Simulation summary

ZrHfGe2O8 in I-4; PBE; lattice constant a: 4.912 Å; lattice constant c: 10.65 Å; density: 7.021 g/cm³; mean distance to the nearest neighbour: 1.862 Å; mean distance from Ge to its 4 nearest neighbours: 1.805 Å
WVGe2Si2 in Amm2, neutral germanium antisite on the vanadium site (Ge_V), relative to the pure elements, supercell of 36 atoms; r2SCAN; defect formation energy: 4.6 eV
ZnHgSe2 in P3m1, at the lattice parameters of HgZnS2; PBE (remark: doubtful: the gap is so narrow that the bands may be crossed or inverted); calculated band gap: 0.1 eV
CuGeBr3 in R-3c; vdW-DF-cx; density: 4.70 g/cm³; energy above competing phases: 72 meV/atom
PtNiCs4As4 in C2/m; r2SCAN; net moment: 0.0 μB/atom
Sc2CuO4 in I4/mmm; r2SCAN+rVV10; energy of formation: -2.5 eV/atom
Bi2SeS2 in R-3m; r2SCAN+D4 (remark: without LO-TO splitting); top optical phonon: 259 cm-1
NdPrSb2 in R-3m; PBEsol, at 300 K with vibrations; volume at 300 K with vibrations by PBEsol: 31.92 Å³ per atom